Computed values

Compound	Symmetry	Theory	Result
Ga₂Cu₄ZrSc	P6̄m2	DFT (PBEsol)	unit cell volume 118.8 Å³; number of atoms in the cell 8
AlZn₂PdY₄	R3̄m	PET-OMat-S (machine-learned potential)	unit cell volume (hexagonal axes, 24 atoms) 545.4 Å³
Co₂CeCsBr₈	R3̄	r2SCAN+U+rVV10	unit cell volume (hexagonal axes, Z = 3) 1185 Å³; volume per atom 32.92 Å³
Ga3Ge	C2/m	DFT-LDA	unit cell volume 282.5 Å³; number of atoms in the cell 16
AlMgLa₃SrO₈	Amm2	hybrid DFT (HSE06)	unit cell volume (28 atoms) 365.7 Å³
CdSi₄P₄Cl₂	P312	r2SCAN+rVV10	unit cell volume 1473 Å³; number of formula units Z 6; volume per atom 22.32 Å³
Si₃C₂Ge	I4̄m2	DFT (r2SCAN)	unit cell volume 158.3 Å³; number of formula units Z 2; volume per atom 13.19 Å³
ZrSiO4	Cmmm	DFT (PBE)	unit cell volume (12 atoms) 126.6 Å³; volume per atom 10.55 Å³
Cu2ZnSnS4	I-4	PET-OMat-S (machine-learned potential)	unit cell volume 325.5 Å³; number of atoms in the cell 16; volume per atom 20.34 Å³
InNiLa	P6̄2m	DFT (PBEsol)	unit cell volume 193.6 Å³; number of atoms in the cell 9
Li4Cr5Ti3O16	P2/m	r2SCAN+U	unit cell volume 285.0 Å³; number of atoms in the cell 28
SrZrB₂O₆	R3̄	DFT (r2SCAN)	unit cell volume (hexagonal axes, Z = 3) 367.5 Å³
CuMn₃P₄O₁₆	Pm	DFT (r2SCAN)	unit cell volume 265.0 Å³; number of formula units Z 1
SnCeCs₂S₄	P2/m	r2SCAN+rVV10	unit cell volume 241.4 Å³; number of formula units Z 1; volume per atom 30.17 Å³
In₃As₂Sb	P6₃mc	PET-OMat-S (machine-learned potential)	unit cell volume (Z = 2) 383.8 Å³; volume per atom 31.98 Å³
AlGaN₂	Pmmn	PET-OMat-S+D3(BJ) (machine-learned potential)	unit cell volume (8 atoms) 70.78 Å³
AlInN₂	P3m1	PET-OMat-S (machine-learned potential)	unit cell volume 53.00 Å³; number of atoms in the cell 4
AuRu₃Sc	Pc	DFT (r2SCAN)	unit cell volume (80 atoms) 1255 Å³; volume per atom 15.69 Å³
Co2C	Pnnm	HSEsol	unit cell volume (6 atoms) 50.67 Å³
HfZr2CN2	P-3m1	PET-OMat-S (machine-learned potential)	unit cell volume 74.01 Å³; number of atoms in the cell 6; volume per atom 12.33 Å³
Mg₂NF	I4₁/amd	PET-MAD-S 1.6 (machine-learned potential)	unit cell volume (16 atoms) 174.5 Å³
Co₃C	Pnma	DFT (r2SCAN)	unit cell volume 144.3 Å³; number of formula units Z 4
L12 Ti3Al	Pm-3m	DFT (r2SCAN)	unit cell volume (4 atoms) 66.36 Å³
Ni₂FePt₁₂	I4/m	DFT (PBEsol)	unit cell volume (Z = 2) 428.5 Å³